Calculated properties

formula	symmetry	case	theory	remark	total energy with respect to the P-3m1 configuration with 33% unlike-atom pairs [meV/atom]
In<sub>3</sub>AsSb<sub>2</sub>	P-3m1, trigonal	P-3m1 ordered phase, 17% dissimilar pairs	MS-PBEl	doubtful: it includes the strain energy of another functional's geometry	0.767